Simulation summary

With r2SCAN, we obtain for Rb₂Ni₃S₄ [Fmmm, #69] a single-axis rms displacement u_rms (Rb, 0 K) of 0.054 Å, a single-axis rms displacement u_rms (Ni, 0 K) of 0.045 Å and a single-axis rms displacement u_rms (S, 0 K) of 0.053 Å.
With r2SCAN, we obtain for LiEuP₄O₁₂ [C2/c, #15] a single-axis rms displacement u_rms (Li, 0 K) of 0.082 Å, a single-axis rms displacement u_rms (Eu, 0 K) of 0.034 Å, a single-axis rms displacement u_rms (P, 0 K) of 0.042 Å and a single-axis rms displacement u_rms (O, 0 K) of 0.061 Å.